Calculated properties

intermetallic Ir3Pt (space group P4/mmm) / BEEF-vdW / volume of the unit cell (Z = 1): 59.83 Å³ / volume per atom: 14.96 Å³
intermetallic Mn2Ni (space group Pnma) / DFT (r2SCAN) / volume of the conventional unit cell: 155.2 Å³ / number of formula units Z: 4
Ga5NP3As (space group Imm2) / DFT (r2SCAN) / volume of the conventional unit cell: 372.6 Å³ / number of atoms in the cell: 20
sylvanite (AgAuTe4) / BEEF-vdW / cell volume V (12 atoms): 371.3 Å³ / volume per atom: 30.94 Å³
Mg2CdZnO4 (magnesium cadmium zinc oxide) (space group Pmmm) / DFT (r2SCAN) / volume of the conventional unit cell (8 atoms): 84.12 Å³
TlPaCl6 (thallium protactinium chloride) (space group C2/m) / r2SCAN+rVV10 / volume of the conventional unit cell (16 atoms): 483.4 Å³
Mo2IrCo (space group I4/mmm) / r2SCAN+rVV10 / volume of the unit cell: 109.3 Å³ / number of formula units Z: 2 / volume per atom: 13.67 Å³
SrCaWMoO8 (space group I-4) / PET-OMat-S (machine-learned potential) / unit cell volume: 345.1 Å³ / number of formula units Z: 2 / volume per atom: 14.38 Å³
CaF2-type platinum dialuminide / EAM (force field) / unit-cell volume: 202.7 Å³ / number of formula units Z: 4 / volume per atom: 16.89 Å³
Zr2NbCN2 (space group I4mm) / DFT (PBEsol) / cell volume (Z = 2): 139.7 Å³ / volume per atom: 11.64 Å³
GdAsSO2 (space group Cm) / SevenNet-l3i5 (machine-learned potential) / cell volume (20 atoms): 361.9 Å³ / volume per atom: 18.10 Å³
C15 CaPd2 / r2SCAN+rVV10 / unit cell volume: 447.5 Å³ / number of atoms in the cell: 24
NaCu5S3 (space group C2/c) / DFT (r2SCAN) / unit-cell volume (Z = 12): 1771 Å³ / volume per atom: 16.40 Å³
Rb2(OH)I (space group P21/m) / r2SCAN+rVV10 / volume of the conventional unit cell (Z = 2): 288.2 Å³
Y2ScInN4 (yttrium scandium indium nitride) (space group I4/mmm) / PET-OMAD-S (machine-learned potential) / unit cell volume: 211.0 Å³ / number of atoms in the cell: 16 / volume per atom: 13.19 Å³
SnPb3Ge4 (space group Pmm2) / MACE-MPA-0 (machine-learned potential) / cell volume V (8 atoms): 250.0 Å³
intermetallic BaSr2Ca5 (space group Pbam) / DFT (r2SCAN) / unit cell volume: 1571 Å³ / number of atoms in the cell: 32
hawleyite (cadmium monosulfide) / DFT (r2SCAN) / unit cell volume: 202.4 Å³ / number of formula units Z: 4 / volume per atom: 25.30 Å³
wolfram (space group Pm-3n) / DFT (PBEsol) / conventional cell volume: 127.4 Å³ / number of atoms in the cell: 8
intermetallic CuZr (space group Cm) / DFT (PBEsol) / unit cell volume: 270.3 Å³ / number of formula units Z: 8
intermetallic Cu3Ag (space group I4/mmm) / optB86b-vdW / volume of the conventional unit cell (8 atoms): 104.8 Å³
W2Mn3Si (space group P63/mmc) / DFT (r2SCAN) / unit-cell volume: 152.3 Å³ / number of atoms in the cell: 12
AlGeO3 (space group P-31m) / DFT (r2SCAN) / unit-cell volume: 116.7 Å³ / number of atoms in the cell: 10
In3GaAs4 (space group Amm2) / MACE-MPA-0 (machine-learned potential) / volume of the unit cell: 452.7 Å³ / number of formula units Z: 2